Computed values

When Rb₂Na₄Co₂O₅ [No. 136] is calculated with r²SCAN+rVV10, the bulk elastic modulus is 50 GPa.

When Ba₃In₃Ga₈ [No. 71] is calculated with r2SCAN, the absorptive part of the interband relative permittivity at 3 eV is 14 and the absorptive part of the interband relative permittivity at 5 eV is 4.5.